Sr2AuBi [Fm-3m]
functional: DFT (PBEsol)
lowest zone-center optical phonon frequency (negative if imaginary): 36.42 1/cm
average linear thermal expansion coefficient at 300 K: 21.30 ppm/°C
Grüneisen coefficient at a temperature of 300 K: 1.916
molar heat capacity at constant pressure and 300 K: 102.04 J/(mol K)
third-law entropy at 298.15 K: 213.40 J/(mol K)

glassy Ge47Si13Sb9Te31
functional: r2SCAN+rVV10
remark: a learned potential made the glass
vibrational entropy at 300 K: 4.73 k_B per atom
zero-point vibrational energy (ZPVE): 28.8 meV/atom

tetragonal PrIrIn5 [P4/mmm]
functional: r2SCAN meta-GGA
remark: 4f levels left out
hull distance: 0.0 meV/atom
N(EF): 0.27 per eV per atom
γ_band: 4.48 mJ/(mol K²)
ρ: 9.06 g cm⁻³
E_form (SOC): -0.528 eV/atom

B1 vanadium carbide (VC)
functional: PBEsol+DMFT
electronic specific-heat coefficient γ: 3.094 mJ/(mol K²)
experiment: Sommerfeld coefficient = 3.14 mJ/(mol K²) (nearly stoichiometric, composition closest to 1:1)

Sm2ReO5 [P4/n]
functional: r2SCAN meta-GGA
vibrational entropy S_vib at T = 50 K: 13.6 J/(mol K)
vibrational entropy S_vib at T = 100 K: 48.0 J/(mol K)
vibrational entropy S_vib at T = 200 K: 118.4 J/(mol K)
vibrational entropy S_vib at T = 298 K: 176.0 J/(mol K)
vibrational entropy S_vib at T = 600 K: 298.4 J/(mol K)
vibrational entropy S_vib at T = 1000 K: 396.0 J/(mol K)

glassy 20.4Ga2O3–40.8GeO2–20.4In2O3–18.3ZnO (mol%)
functional: r2SCAN+rVV10
remark: a learned potential made the glass
vibrational entropy at 300 K: 2.44 k_B per atom
zero-point vibrational energy (ZPVE): 69.4 meV/atom

tetragonal Sr2Ni4GeSb3 [P-4m2]
functional: r2SCAN meta-GGA
hull distance: 57 meV/atom
cohesive energy (E_coh): 3.93 eV/atom
N(EF): 0.54 per eV per atom
γ_band: 12.8 mJ/(mol K²)
ρ: 7.13 g cm⁻³
E_form (SOC): -0.558 eV/atom

trigonal Co2AgAl [P3m1], [1-100] axis strained by +2%, remaining dimensions unchanged
functional: PBEsol+DMFT
electronic specific-heat coefficient γ: 65.36 mJ/(mol K²)

orthorhombic FrLaF4 [Pnma]
functional: r2SCAN meta-GGA
vibrational entropy S_vib at T = 50 K: 26.4 J/(mol K)
vibrational entropy S_vib at T = 100 K: 70.2 J/(mol K)
vibrational entropy S_vib at T = 200 K: 144.6 J/(mol K)
vibrational entropy S_vib at T = 298 K: 197.4 J/(mol K)
vibrational entropy S_vib at T = 600 K: 297.0 J/(mol K)
vibrational entropy S_vib at T = 1000 K: 372.6 J/(mol K)

rhombohedral HgCdS2 [R3m]
functional: r2SCAN+rVV10
vibrational entropy S_vib at T = 50 K: 42.0 J/(mol K)
vibrational entropy S_vib at T = 100 K: 77.2 J/(mol K)
vibrational entropy S_vib at T = 200 K: 129.6 J/(mol K)
vibrational entropy S_vib at T = 298 K: 165.6 J/(mol K)
vibrational entropy S_vib at T = 600 K: 232.8 J/(mol K)
vibrational entropy S_vib at T = 1000 K: 283.2 J/(mol K)

tetragonal Mg12AuIn3 [P4/mmm]
functional: r2SCAN meta-GGA
hull distance: 28 meV/atom
cohesive energy (E_coh): 2.11 eV/atom
N(EF): 0.35 per eV per atom
γ_band: 13.1 mJ/(mol K²)
ρ: 4.05 g cm⁻³
E_form (SOC): -0.169 eV/atom

Cu2Co7Ni [P3m1], at 20 GPa
functional: PBEsol+DMFT
electronic specific-heat coefficient γ: 94.60 mJ/(mol K²)

Y5Pt2Au2 [Cmce]
functional: r2SCAN meta-GGA
hull distance: 32 meV/atom
cohesive energy (E_coh): 5.34 eV/atom
N(EF): 0.73 per eV per atom
γ_band: 15.48 mJ/(mol K²)
ρ: 9.36 g cm⁻³
E_form (SOC): -1.040 eV/atom

tetragonal B2AsP [P-4m2]
functional: PET-OMAD-S (machine-learned potential)
lowest zone-center optical phonon frequency (negative if imaginary): 229.8 1/cm
average linear thermal expansion coefficient at 300 K: 3.279 ppm/°C
α⊥c(300 K): 3.102 ppm/°C
linear expansion coefficient α∥c at 300 K: 3.633 ppm/°C
Grüneisen coefficient at a temperature of 300 K: 0.659
molar heat capacity at constant pressure and 300 K: 65.44 J/(mol K)

monoclinic Ho2ScIn3Te6 [C2/m]
functional: r2SCAN+rVV10
remark: 4f levels left out
hull distance: 25 meV/atom
N(EF): 0.05 per eV per atom
γ_band: 1.4 mJ/(mol K²)
ρ: 6.43 g cm⁻³
E_form (SOC): -1.063 eV/atom

Zr2Fe5B4 [Fmmm]
functional: r2SCAN meta-GGA
hull distance: 248 meV/atom
cohesive energy (E_coh): 5.74 eV/atom
N(EF): 0.44 per eV per atom
γ_band: 11.4 mJ/(mol K²)
ρ: 6.92 g cm⁻³

orthorhombic VMnP [Pnma]
functional: r2SCAN meta-GGA
hull distance: 0.0 meV/atom
cohesive energy (E_coh): 4.51 eV/atom
N(EF): 0.60 per eV per atom
γ_band: 4.26 mJ/(mol K²)
ρ: 6.34 g cm⁻³

trigonal Pd2InS3 [P-3m1]
functional: r2SCAN meta-GGA
hull distance: 125 meV/atom
cohesive energy (E_coh): 3.70 eV/atom
N(EF): 0.39 per eV per atom
γ_band: 5.52 mJ/(mol K²)
ρ: 6.16 g cm⁻³

trigonal LaScCu2Sn2 [P-3m1]
functional: r2SCAN meta-GGA
hull distance: 5 meV/atom
cohesive energy (E_coh): 4.34 eV/atom
N(EF): 0.35 per eV per atom
γ_band: 4.92 mJ/(mol K²)
ρ: 6.94 g cm⁻³
E_form (SOC): -0.634 eV/atom

orthorhombic Sr2Ir2O7 [Imma]
functional: r2SCAN meta-GGA
hull distance: 0.0 meV/atom
cohesive energy (E_coh): 5.20 eV/atom
N(EF): 0.40 per eV per atom
γ_band: 10.3 mJ/(mol K²)
ρ: 7.80 g cm⁻³
E_form (SOC): -1.797 eV/atom

tetragonal ScTiP [P4/nmm]
functional: PBEsol+DMFT
electronic specific-heat coefficient γ: 8.835 mJ/(mol K²)

Ta3VMo2 [P4/mmm]
functional: r2SCAN meta-GGA
hull distance: 44 meV/atom
cohesive energy (E_coh): 6.77 eV/atom
N(EF): 0.82 per eV per atom
γ_band: 11.58 mJ/(mol K²)
ρ: 13.15 g cm⁻³
E_form (SOC): -0.142 eV/atom

BaHg2O2Cl2 [P4/mbm]
functional: r2SCAN meta-GGA
vibrational entropy S_vib at T = 50 K: 48.3 J/(mol K)
vibrational entropy S_vib at T = 100 K: 113.4 J/(mol K)
vibrational entropy S_vib at T = 200 K: 203.0 J/(mol K)
vibrational entropy S_vib at T = 298 K: 263.2 J/(mol K)
vibrational entropy S_vib at T = 600 K: 378.7 J/(mol K)
vibrational entropy S_vib at T = 1000 K: 466.2 J/(mol K)

BaMg2Si2O7 [Cmcm]
functional: r2SCAN, harmonic
high-to-low edge ratio of the lowest-lying vibrational band gap at the r2SCAN level (1 if no gap opens): 1.04
r2SCAN-calculated energy of zero-point motion: 83.3 meV/atom
phonon entropy at 298 K calculated with r2SCAN: 217 J/(mol K)